{"formula": "FeCrW", "sg": "Imma", "xc": "r2SCAN", "DOS at the Fermi level (SOC included) [per eV per atom]": 0.86, "SOC-corrected cohesive energy [eV/atom]": 4.99}
{"formula": "Ir₂CoZr", "sg": "P4/mmm", "xc": "r2SCAN", "DOS at the Fermi level (SOC included) [per eV per atom]": 0.64, "SOC-corrected cohesive energy [eV/atom]": 6.32}